First-principles data

r2SCAN+rVV10 predicts that PbLa₂Br₈ in C2/m, #12 has a bromine 4p occupation number per atom of 5.4 and an occupied Br 4p band center relative to the valence band maximum of -1.88 eV.
DFT (r2SCAN) predicts that BaZnB2O5 in C2 (remark: signs depend on the cell's orientation) has a piezoelectric stress coefficient e34 of 0.12 C/m² and a piezoelectric stress coefficient e36 of -0.18 C/m².
PET-MAD-S 1.6 (machine-learned potential) gives Hf₂CAs in P6₃/mmc, #194 ((0001) in-plane biaxial strain of -1%) a volume of 15.5 Å³/atom.
DFT (PBEsol) gives MgZnIn₄O₈ in R3m, #160 (remark: doubtful) an εs of 11.3.
r2SCAN+rVV10 gives ZnSnP₂(110) grown on Ge(110) (remark: not checked against measurements) a ΔEv (ZnSnP₂ relative to Ge) of -0.76 eV and a ΔEc (ZnSnP₂ relative to Ge) of 0.16 eV.
DFT (PBEsol) predicts that YNiSn in P6̄2m, #189 has an enthalpy of formation of -0.74 eV/atom.
r2SCAN+SOC predicts that Sn₆SiO₈ in F4̄3m, #216 has a relaxation-time-normalized electrical conductivity of the undoped crystal at 900 K of 0.00043 ×10¹⁸ per Ω m s.
DFT (r2SCAN) gives Y2Pd2Si3 in Cmcm a resistivity × MFP, worst axis of 38.9 ×10⁻¹⁶ Ω m².